{"formula": "Be4Si4SbAs7", "sg": "No. 1", "xc": "r2SCAN", "unit cell volume [Å³]": 313.8, "number of atoms in the cell": 16, "volume per atom [Å³]": 19.61}
{"formula": "Sn5SSe2Te2", "sg": "No. 44", "xc": "LDA", "unit cell volume [Å³]": 544.6, "number of formula units Z": 2, "volume per atom [Å³]": 27.23}